DFT results

Pb9TiO11 (space group P4) | r²SCAN+rVV10 | density ρ 9.11 g/cm^3 | energy relative to competing phases 64 meV/atom | cohesive energy per atom 4.58 eV per atom
Lu2ZrO5 (space group P1) | r2SCAN meta-GGA | density ρ 8.31 g/cm^3 | energy relative to competing phases 11 meV/atom | cohesive energy per atom 7.39 eV per atom
Fe53Co36Nb11 amorphous alloy (at.%) | r2SCAN meta-GGA (remark: a learned potential made the glass; some cells are partly ordered) | density ρ 8.23 g/cm^3
YMg3Pd (space group P21/m) | r2SCAN meta-GGA | density ρ 3.99 g/cm^3 | energy relative to competing phases 28 meV/atom | cohesive energy per atom 3.07 eV per atom | density of states at the Fermi level 0.46 per eV per atom
Cu2GaAlTe4 (space group I-4) | r2SCAN meta-GGA | density ρ 5.58 g/cm^3 | energy relative to competing phases 1 meV/atom | cohesive energy per atom 3.30 eV per atom
Cu2CdSiS4 (space group Pnma) | r²SCAN+rVV10 | density ρ 4.30 g/cm^3 | energy relative to competing phases 31 meV/atom | cohesive energy per atom 3.95 eV per atom; vs expt.: Cu2CdSiS4 (wurtz-stannite, Pmn21): density 4.258 g/cm³ (300 K, X-ray)
Zr(CO3)2 (space group P-1) | r²SCAN+rVV10 | density ρ 3.16 g/cm^3 | energy relative to competing phases 38 meV/atom | cohesive energy per atom 6.43 eV per atom
chalcopyrite-type CuPN2 | r²SCAN+rVV10 | density ρ 5.35 g/cm^3 | energy relative to competing phases -14 meV/atom | cohesive energy per atom 4.64 eV per atom
Mg2Ni4SnSb (space group P4/mmm) | DFT (PBEsol) | density ρ 7.70 g/cm^3 | energy relative to competing phases 47 meV/atom | density of states at the Fermi level 0.45 per eV per atom
Ta2Ru3In (space group P4/mmm) | r2SCAN meta-GGA | density ρ 13.5 g/cm^3
AgAlTi2O6 (space group C2/m) | r2SCAN meta-GGA | density ρ 4.97 g/cm^3 | cohesive energy per atom 6.11 eV per atom
YCo2Si2 (space group I4/mmm) | r2SCAN meta-GGA | density ρ 6.05 g/cm^3 | energy relative to competing phases -96 meV/atom | cohesive energy per atom 5.34 eV per atom | density of states at the Fermi level 0.42 per eV per atom